Calculated properties

Compound & Space group & System & Method & Remark & Result \\
\hline
Ge$_3$F$_8$ & P2$_1$/c & Ge vacancy (V$_{Ge}$) & HSE06 & - & charge-state transition level (0/-2) referenced to the VBM 2.30 eV; charge-state transition level (0/-2) under the CBM 3.58 eV \\
Lu$_2$Ti$_4$O$_{11}$ & C2/c & N-for-O substitution (N$_{O}$), site 4e at 0 0.68 0.25 & HSE06 & further charges may be stable & charge-state transition level (+3/+2) referenced to the VBM 1.49 eV; charge-state transition level (+3/+2) under the CBM 3.32 eV; charge-state transition level (+2/+1) referenced to the VBM 1.87 eV; charge-state transition level (+2/+1) under the CBM 2.94 eV; charge-state transition level (+1/-1) referenced to the VBM 1.88 eV; charge-state transition level (+1/-1) under the CBM 2.92 eV \\
Ag2CdSiS4 & Pmn21 & Cd on Ag's site & r2SCAN with HSE06 band edges & - & charge-state transition level (+1/0) referenced to the VBM 2.16 eV; charge-state transition level (+1/0) under the CBM 0.04 eV \\
monoclinic HfO$_2$ & - & Hf vacancy (V$_{Hf}$) & r2SCAN & v_Hf(+1) can rearrange into a lower defect; the host may rearrange around v_Hf(+1); a lower state of v_Hf(+1) may be missing; the host may rearrange around v_Hf(0) & charge-state transition level (+1/0) referenced to the VBM -0.04 eV \\
ordered Ga$_{0.5}$Al$_{0.5}$P & R3m & antisite P on the Ga sublattice (P$_{Ga}$) & DD-RSH-CAM & - & charge-state transition level (+2/+1) referenced to the VBM 1.32 eV; charge-state transition level (+2/+1) under the CBM 1.06 eV; charge-state transition level (+1/0) referenced to the VBM 1.41 eV; charge-state transition level (+1/0) under the CBM 0.96 eV; charge-state transition level (0/-1) referenced to the VBM 2.29 eV; charge-state transition level (0/-1) under the CBM 0.08 eV \\
arsenopyrite-type RhP$_2$ & - & Si-for-P substitution (Si$_{P}$), site 4e at 0.17 0.12 0.81 & DD-RSH-CAM & - & charge-state transition level (0/-1) referenced to the VBM 0.00 eV; charge-state transition level (0/-1) under the CBM 0.56 eV \\
YOF & Pnma & Ni-for-Y substitution (Ni$_{Y}$) & DD-RSH-CAM & - & charge-state transition level (+1/0) referenced to the VBM 0.48 eV; charge-state transition level (+1/0) under the CBM 8.03 eV; charge-state transition level (0/-1) referenced to the VBM 2.19 eV; charge-state transition level (0/-1) under the CBM 6.32 eV; charge-state transition level (-1/-2) referenced to the VBM 7.28 eV; charge-state transition level (-1/-2) under the CBM 1.23 eV \\
SrZrF$_6$ & Cmme & Sr self-interstitial (Sr$_{i}$) & DD-RSH-CAM & further charges may be stable & charge-state transition level (+2/+1) referenced to the VBM 9.44 eV; charge-state transition level (+2/+1) under the CBM 3.14 eV \\
Ba$_2$MgAs$_2$ & Cmc2$_1$ & As vacancy (V$_{As}$), site 4a at 0 0.44 0.8 & HSE06 & - & charge-state transition level (+3/+2) referenced to the VBM 0.02 eV; charge-state transition level (+3/+2) under the CBM 1.44 eV; charge-state transition level (+2/+1) referenced to the VBM 0.69 eV; charge-state transition level (+2/+1) under the CBM 0.77 eV \\
ordered Hf$_{0.5}$Zr$_{0.5}$O$_2$ & Pc & Y-Sc pair (Y$_{Hf}$–Sc$_{Hf}$), an ordered alloy & PBE0 & - & charge-state transition level (0/-2) referenced to the VBM 1.39 eV \\
NbO2 & P21/c & F on O's site, site 4e at 0.4 0.2 0.61 & HSE06 & further charges may be stable & charge-state transition level (+1/0) referenced to the VBM 1.17 eV; charge-state transition level (+1/0) under the CBM 0.01 eV \\
2H-WSe$_2$ & - & vacancy-Nb pair (V$_{W}$–Nb$_{W}$) & HSE06 & - & charge-state transition level (0/-1) referenced to the VBM 0.32 eV; charge-state transition level (0/-1) under the CBM 1.12 eV; charge-state transition level (-1/-2) referenced to the VBM 0.88 eV; charge-state transition level (-1/-2) under the CBM 0.57 eV; charge-state transition level (-2/-3) referenced to the VBM 1.28 eV; charge-state transition level (-2/-3) under the CBM 0.16 eV \\
chalcopyrite BeGeP$_2$ & - & Al-for-Be substitution (Al$_{Be}$) & r2SCAN with HSE06 band edges & further charges may be stable & charge-state transition level (+1/0) referenced to the VBM 1.57 eV; charge-state transition level (+1/0) under the CBM 0.05 eV \\
CsSbPo2 & P21/c & Sn on Sb's site & HSE06 & - & charge-state transition level (+1/-1) referenced to the VBM 0.42 eV; charge-state transition level (+1/-1) under the CBM 0.32 eV \\
ordered Ge$_{0.4375}$Si$_{0.5625}$ & Pm & Si vacancy (V$_{Si}$), site 1a at 0.13 0 0.12 & r2SCAN with HSE06 band edges & - & charge-state transition level (-1/-2) referenced to the VBM 0.78 eV; charge-state transition level (-1/-2) under the CBM 0.21 eV \\
InTe & R$\bar{3}$m & In vacancy (V$_{In}$) & HSE06 & further charges may be stable & charge-state transition level (0/-1) referenced to the VBM 0.03 eV; charge-state transition level (0/-1) under the CBM 0.93 eV \\